Calculated properties

SiNb2N3 (space group P-3m1)
functional: SevenNet-l3i5 (machine-learned potential)
unit cell volume: 117.1 Å³
number of atoms in the cell: 12

hafnium zirconium tin sulfide Hf2Zr2SnS10 (space group No. 164)
functional: PET-OMAD-S+D3(BJ) (machine-learned potential)
unit cell volume: 307.5 Å³
number of atoms in the cell: 15

PbHg3STe3 (space group No. 25)
functional: PET-OMAD-S (machine-learned potential)
unit cell volume (8 atoms): 276.3 Å³
volume per atom: 34.54 Å³

potassium cerium iron oxide KCe2FeO6 (space group No. 148)
functional: GGA-PBEsol
remark: doubtful
unit cell volume (hexagonal axes): 456.1 Å³
number of formula units Z: 3
volume per atom: 15.20 Å³

KHI2 (space group No. 166)
functional: GGA-PBEsol
unit cell volume (hexagonal axes): 540.4 Å³
number of formula units Z: 3
volume per atom: 45.03 Å³

Co5NiAl6 (space group P2/m)
functional: GGA-PBEsol
unit cell volume (12 atoms): 136.0 Å³

MgHfCdB3 (space group P-3m1)
functional: r²SCAN
cell volume V (Z = 2): 151.2 Å³
volume per atom: 12.60 Å³

cesium iron selenide CsFe2Se3 (space group No. 63)
functional: GGA-PBE
remark: not the ground state
cell volume V (Z = 4): 690.9 Å³

strontium yttrium telluride SrY2Te4 (space group No. 63)
functional: r2SCAN+rVV10
volume of the unit cell (28 atoms): 956.8 Å³

Y2RuIrAl (space group Imm2)
functional: r²SCAN
cell volume V (Z = 2): 200.5 Å³
volume per atom: 20.05 Å³

Pb3Se2Te (space group P-3m1)
functional: MACE-MPA-0 (machine-learned potential)
unit cell volume (6 atoms): 191.3 Å³
volume per atom: 31.89 Å³

Zr3W3Ir2 (space group Pmm2)
functional: HSE
conventional cell volume: 137.2 Å³
number of formula units Z: 1
volume per atom: 17.15 Å³

strontium yttrium tantalum oxide Sr2YTaO6 (space group No. 148)
functional: HSE
unit cell volume (hexagonal axes, 30 atoms): 423.3 Å³
volume per atom: 14.11 Å³

W2Rh3Pt3 intermetallic (space group No. 6)
functional: r²SCAN
unit cell volume: 117.2 Å³
number of formula units Z: 1

titanium aluminum carbide Ti4AlC2 (space group No. 63)
functional: r²SCAN
unit cell volume: 369.9 Å³
number of formula units Z: 4

In2Ga2AsN3 (space group Pm)
functional: GGA-PBEsol
conventional cell volume: 126.0 Å³
number of atoms in the cell: 8

La8Y6Mg intermetallic (space group No. 148)
functional: r²SCAN
cell volume (hexagonal axes, Z = 3): 1582 Å³

Mg2Zr2NiPtZn2 (space group No. 115)
functional: r²SCAN
unit cell volume (8 atoms): 133.0 Å³
volume per atom: 16.62 Å³

Ti8Ni2AgPd intermetallic (space group No. 139)
functional: GGA-PBEsol
unit cell volume: 363.0 Å³
number of atoms in the cell: 24

Pd5CuAl2 intermetallic (space group No. 55)
functional: r²SCAN
unit-cell volume: 224.8 Å³
number of atoms in the cell: 16

Hf3NbCN3 (space group Pmmm)
functional: HSEsol
unit-cell volume: 90.53 Å³
number of formula units Z: 1

IrRuZnGa intermetallic (space group No. 216)
functional: SCAN+rVV10
unit-cell volume (Z = 4): 210.9 Å³

sodium nickel vanadium oxide Na2NiVO4 (space group No. 12)
functional: GGA-PBE
unit cell volume: 168.3 Å³
number of atoms in the cell: 16

cobalt scandium bromide CoSc7Br12 (space group No. 148)
functional: r2SCAN+rVV10
unit-cell volume (hexagonal axes, 60 atoms): 1573 Å³